Simulation summary

NaAlSe2 (space group I4/mcm) by SevenNet-l3i5 (machine-learned potential) -> volume of the conventional unit cell (16 atoms) 376.1 Å³, volume per atom 23.51 Å³
Ba1 Cs1 H6 Ir1 (space group F4̄3m) by MACE-MPA-0 (machine-learned potential) -> unit cell volume (Z = 4) 597.8 Å³
O2 Si1 (space group I4₁/amd) by BKS (force field) -> unit-cell volume (12 atoms) 98.37 Å³
Ba1 Ga2 In2 (space group I4/mmm) by GGA-PBEsol -> conventional cell volume (10 atoms) 250.9 Å³, volume per atom 25.09 Å³
H6 Mg1 Na1 Pd1 (space group F4̄3m) by r²SCAN -> unit cell volume (36 atoms) 313.6 Å³
A-type Y₂O₃ by GAM -> unit-cell volume (Z = 1) 70.07 Å³
Ir1 Mn1 (space group Pmma) by HSE (remark: doubtful: it relaxed to a cell whose proportions differ from the given one's by over 8%) -> cell volume 57.60 Å³, number of formula units Z 2
Cd1 Hg3 S1 Te3 (space group R3m) by Stillinger-Weber (force field) -> unit cell volume (hexagonal axes) 753.2 Å³, number of formula units Z 3
F1 O12 Pb5 V3 (space group P6₃/m) by r²SCAN -> unit cell volume (42 atoms) 668.6 Å³
In2 Rh1 (space group I4/mcm) by GGA-PBEsol -> unit-cell volume (12 atoms) 234.0 Å³, volume per atom 19.50 Å³
Cd2 Ga1 Li1 Te4 (space group I4̄) by r2SCAN+rVV10 -> volume of the unit cell (16 atoms) 507.7 Å³
Pb1 Si3 (space group P4̄m2) by PET-OMAD-S (machine-learned potential) -> unit cell volume (4 atoms) 96.65 Å³
Cs4RbAg3F12 (space group I4/mmm) by r²SCAN -> volume of the conventional unit cell (Z = 2) 762.0 Å³
C1 N2 Nb1 Zr2 (space group Imm2) by r²SCAN -> cell volume V (12 atoms) 142.9 Å³
ε-TaN (space group P6̄2m) by GGA-PBEsol -> unit cell volume 67.44 Å³, number of formula units Z 3
Bi2 Cs4 O5 (space group Cm) by LAK -> conventional cell volume (22 atoms) 630.9 Å³, volume per atom 28.68 Å³
Ba1 Mn2 O6 U1 (space group Fm3̄m) by r2SCAN+U -> cell volume 723.2 Å³, number of atoms in the cell 40
Al3 Ni5 (space group Cmmm) by PET-OMAD-S (machine-learned potential) -> unit cell volume 181.1 Å³, number of formula units Z 2, volume per atom 11.32 Å³
ZnHfN2 (space group P3m1) by PET-OMat-S+D3(BJ) (machine-learned potential) -> conventional cell volume 47.97 Å³, number of formula units Z 1
cubic CdTe by PW91 -> cell volume V (8 atoms) 290.2 Å³, volume per atom 36.28 Å³
Ta3Pb (space group P4/mmm) by r²SCAN -> cell volume 76.92 Å³, number of atoms in the cell 4
CuAgGaBO4 (space group I-4) by MS1 -> volume of the conventional unit cell 168.6 Å³, number of formula units Z 2
La1 Sc1 Si1 (space group I4/mmm) by GGA-PBE -> unit cell volume (12 atoms) 303.6 Å³, volume per atom 25.30 Å³
Mg1 P4 Si1 Sr3 (space group C2) by r²SCAN -> unit cell volume (Z = 4) 913.0 Å³